At the r2SCAN meta-GGA level, RbInW2O8 (P-3m1, no. 164) shows a C11 of 86.2 GPa, a C12 of 39.9 GPa, a C13 of 13.7 GPa, a C33 of 30.8 GPa, a C44 of 14.8 GPa and a C14 of 3.3 GPa. According to r2SCAN meta-GGA, Sc8HfZr2 (C2/m) has a C11 of 105 GPa, a C12 of 47.3 GPa, a C13 of 25.3 GPa, a C22 of 76.6 GPa, a C23 of 48.3 GPa and a C33 of 104 GPa. At the r2SCAN meta-GGA level, Rh4PdGa3 (P4/mmm, no. 123) shows a C11 of 319 GPa, a C12 of 130 GPa, a C13 of 186 GPa, a C33 of 252 GPa, a C44 of 107 GPa and a C66 of 45.3 GPa. At the r2SCAN meta-GGA level, Sr5Ti2N6 (C2/c, no. 15) shows a C11 of 140 GPa, a C12 of 39.6 GPa, a C13 of 52.0 GPa, a C22 of 85.8 GPa, a C23 of 61.5 GPa and a C33 of 144 GPa.